Calculated properties

Task: estimate the Boltzmann equation in PET-MAD, on a structure that the potential relaxed and DFT didn't, with Ag's mass set to 30 result for MgAgP (F-43m) (temperature: 300, mass of: Ag, mass: 30.0).
Answer: off-diagonal share of the phonon thermal conductivity at 300 K (BTE, machine-learned force field, mass of one atomic species changed) 2.51 %, 4ph share of the total scattering rate of heat-carrying phonons at 300 K (phonon BTE with an ML potential, mass substitution on one element) 12.0 %, mean free path Λ50 at which the normalized cumulative κ_lat reaches 0.5 (BTE with an ML potential, one element's mass modified, T = 300 K) 27.7 nm, κ_lat(300 K) along the a axis from the BTE with MLIP force constants and mass substitution on one element 5.30 W/mK, κph,b (300 K, BTE with an ML potential, modified mass for one atomic species) 5.30 W/mK and κ_lat,c (300 K, BTE, ML potential, mass substitution on one element) 5.30 W/mK

Task: estimate the Boltzmann equation in PET-MAD, on a structure that the potential relaxed and DFT didn't, with Sc's mass set to 175 result for lutetium scandate (LuScO3) (R-3) (temperature: 300, mass of: Sc, mass: 175.0).
Answer: off-diagonal share of the phonon thermal conductivity at 300 K (BTE, machine-learned force field, mass of one atomic species changed) 2.74 %, 4ph share of the total scattering rate of heat-carrying phonons at 300 K (phonon BTE with an ML potential, mass substitution on one element) 3.9 %, mean free path Λ50 at which the normalized cumulative κ_lat reaches 0.5 (BTE with an ML potential, one element's mass modified, T = 300 K) 99.5 nm, κ_lat(300 K) along the a axis from the BTE with MLIP force constants and mass substitution on one element 12.33 W/mK, κph,b (300 K, BTE with an ML potential, modified mass for one atomic species) 12.33 W/mK and κ_lat,c (300 K, BTE, ML potential, mass substitution on one element) 12.20 W/mK